First-principles data

compound, theory, remark, conduction offset (film less substrate) [eV]
AlSb(110)/ZnTe(110) heterointerface, r2SCAN+rVV10, this method missed its lab check, 0.10
SnS(100)/Ga2AsP(100) [zincblende (110)] heterointerface, r2SCAN+rVV10 with HSE06 band edges, -, -0.628
InGaAs2(100) [zincblende (110)]/rhombohedral GeTe(11-20) heterointerface, r2SCAN+rVV10 with HSE06 band edges, -, -0.75
CaMg2Sb2(0001)/K3Bi(0001) heterointerface, r2SCAN+rVV10 with HSE06 band edges, -, 0.68